Simulation summary

According to r2SCAN meta-GGA, Ca3LaTl4 [R-3m] has a mean Bader effective charge Q$_{B}$ of Ca of 1.34 e, a mean Bader effective charge Q$_{B}$ of La of 1.31 e and a mean Bader effective charge Q$_{B}$ of Tl of -1.33 e.